DFT results

crystal	symmetry	method	result
In2Ba	P4/nmm, tetragonal	DFT (r2SCAN)	volume of the conventional unit cell 208.2 Å³; number of formula units Z 2
Zn2SeTe	R3m, rhombohedral	DFT (PBEsol)	volume of the conventional unit cell (hexagonal axes) 301.8 Å³; number of formula units Z 3
Fe2K3Cl9	P-3m1, trigonal	r²SCAN+U+rVV10	volume of the conventional unit cell 342.4 Å³; number of formula units Z 1
MgCoFe4O8	R3m	r²SCAN+U	volume of the conventional unit cell (hexagonal axes, Z = 3) 446.9 Å³
Zn2Sb	P4/nmm, tetragonal	PET-OMat-S (machine-learned potential)	volume of the conventional unit cell 118.5 Å³; number of atoms in the cell 6; volume per atom 19.75 Å³
Al2ZnTa	I-4m2, tetragonal	optPBE-vdW	volume of the conventional unit cell (Z = 2) 127.8 Å³
vacancy-ordered double perovskite Cs2TeI6	-	PET-OMat-S (machine-learned potential)	volume of the conventional unit cell 1772 Å³; number of formula units Z 4
Ru8Ge2BP	I4mm, tetragonal	PET-OMat-S (machine-learned potential)	volume of the conventional unit cell 332.0 Å³; number of formula units Z 2
Nb3LiO8	P2_1/c, monoclinic	r²SCAN+D4	volume of the conventional unit cell (48 atoms) 545.8 Å³; volume per atom 11.37 Å³
SnCoNaO4	P-6, hexagonal	DFT (r2SCAN)	volume of the conventional unit cell (21 atoms) 219.7 Å³
TlKCl2	P4/mmm, tetragonal	r²SCAN+rVV10	volume of the conventional unit cell (Z = 1) 125.4 Å³; volume per atom 31.34 Å³
Al2NP	P3m1	DFT (PBE)	volume of the conventional unit cell (8 atoms) 122.3 Å³
CoPtNiCuAl4	I4mm	MACE-MPA-0 (machine-learned potential)	volume of the conventional unit cell (Z = 4) 410.2 Å³
Rb2NaVI6	C2/m	r²SCAN+U+rVV10	volume of the conventional unit cell 789.8 Å³; number of formula units Z 2; volume per atom 39.49 Å³
AlGaInP3	P3m1, trigonal	PET-OMat-S (machine-learned potential)	volume of the conventional unit cell (Z = 1) 135.9 Å³
CaAl2ZrO6	R32	rigid-ion Morse (force field)	volume of the conventional unit cell (hexagonal axes, 30 atoms) 298.4 Å³; volume per atom 9.947 Å³
Si2GeO6	C2, monoclinic	DFT (PBE)	volume of the conventional unit cell (Z = 2) 245.3 Å³
Mo2WTi3B4	Amm2, orthorhombic	DFT (r2SCAN)	volume of the conventional unit cell 225.8 Å³; number of formula units Z 2
wurtzite GaP	P63mc	DFT (PBEsol)	volume of the conventional unit cell (4 atoms) 80.25 Å³
RhS2	Pnma, orthorhombic	DFT (r2SCAN)	volume of the conventional unit cell 400.8 Å³; number of formula units Z 8; volume per atom 16.70 Å³
Mo3MnIn2C2	P3m1	PET-OMat-S (machine-learned potential)	volume of the conventional unit cell (8 atoms) 113.8 Å³
alpha-Zr	P6_3/mmc, hexagonal	DFT (r2SCAN)	volume of the conventional unit cell 47.00 Å³; number of atoms in the cell 2
K5TeSe2	I4/m, tetragonal	DFT (r2SCAN)	volume of the conventional unit cell 1066 Å³; number of atoms in the cell 32; volume per atom 33.31 Å³
Na2GeBr4	Cmmm, orthorhombic	MACE-MPA-0 (machine-learned potential)	volume of the conventional unit cell 441.6 Å³; number of atoms in the cell 14; volume per atom 31.54 Å³